Simulation summary

crystal & symmetry & system & functional & remark & result \\
\hline
CuPtW & P$\bar{6}$m2 & - & BLYP & - & computed band gap 0.00 eV \\
pyrochlore yttrium pyrogermanate & Fd$\bar{3}$m & Y$_\text{i}$ center, optimal growth conditions for forming the defect & r²SCAN with HSE06 band edges & further charges may be stable & formation energy with Fermi level at valence band top (charge +1) 5.15 eV; formation energy with Fermi level at valence band top (charge 0) 10.32 eV \\
CuGeNO & Pmc2$_{1}$ & - & r²SCAN+SOC & The undoped crystal's own electrons and holes change the coefficient by 10 μV/K or more up to 10¹⁸ per cm³ at 900 K, and the second set's often at heavier doping and lower temperature too. Those values hang on the gap, and on giving electrons and holes the same relaxation time. r2SCAN usually makes a gap too narrow. HSE06 gives these bands a gap of 2.30 eV & undoped Seebeck coefficient with scattering by density of states (600 K) -912 μV/K; undoped Seebeck coefficient with scattering by density of states (900 K) -620 μV/K \\
CaFeLa$_{2}$O$_{6}$ & C2/m & - & r²SCAN+U and HSE06 & - & electronic permittivity 4.91; ionic permittivity 41.0; refractive index 2.21; birefringence 0.173; reflectance below the gap 0.143; electronic polarisability 18.1 Å³ per formula unit \\
Hg$_{3}$P$_{8}$Zn & C2/m & +1.5% biaxial (100) strain at constant perpendicular cell length & HSE06+D3(BJ) & doubtful: a control may not isolate what it is meant to, or may not be quite as described & density of states within about 0.4 eV of the Fermi level 0.129 states/eV per atom \\
Y3PtZn3Ge2 & P-62m & - & r²SCAN & - & wavelength (dip in reflectance) 480 nm; reflectance (dip in reflectance) 43 % \\
AgIn$_{2}$Sn$_{2}$ & P$\bar{3}$m1 & - & PET-OMAD-S (machine-learned potential) & - & lowest optical phonon at the zone centre (negative if imaginary) 50.56 cm⁻¹ \\
AgMnSe$_{4}$Zn$_{2}$ & I$\bar{4}$2m & - & r²SCAN & - & computed whole band gap of the insulating spin 2.19 eV \\
RhSb3S8 & R-3m & - & HSE & - & computed band gap 0.00 eV \\
CdCu$_{2}$SeSnTe$_{3}$ & Cm & - & r²SCAN+rVV10 & - & field gradient Vzz (Sn) 2.47 ×10²¹ V/m²; field gradient's asymmetry (Sn) 0.23; field gradient Vzz (Se) 22.0 ×10²¹ V/m²; field gradient's asymmetry (Se) 0.26 \\
Ba$_{2}$IrNiO$_{6}$ & P3m1 & V$_\text{O}^{0}$ center & r²SCAN+U & - & change of the net moment by a vacancy 1.08 μB \\
thallium dichromate (Tl$_{2}$Cr$_{2}$O$_{7}$) & P$\bar{1}$ & - & r²SCAN & - & strongest infrared line 784 cm-1; strongest infrared line's intensity 1986 km/mol; total infrared intensity 5861 km/mol; highest polar longitudinal frequency 1011 cm-1 \\
Hg2Zn2OF6 & Fd-3m & - & HSE & - & electronic permittivity 3.12; refractive index 1.77; birefringence 0.000; reflectance below the gap 0.077; electronic polarisability 14.0 Å³ per formula unit \\
Cs6MnTe4 & P63mc & - & r²SCAN+rVV10 & - & sizes of spin moments (with spin-orbit coupling, Mn) 4.43 μB; net spin moment (with spin-orbit coupling) 5.00 μB per formula unit \\
Hg$_{2}$MgSSe$_{2}$ & Cmc2$_{1}$ & - & GGA-PBEsol & - & lowest optical phonon at the zone centre (negative if imaginary) 23.63 cm⁻¹; mean lattice thermal conductivity at 300 K 0.852 W/(m K); mean lattice thermal conductivity at 300 K with a single isotope of each element 0.856 W/(m K) \\
CN & Pnnm & - & HSE03 & - & volume 6.1 Å³/atom \\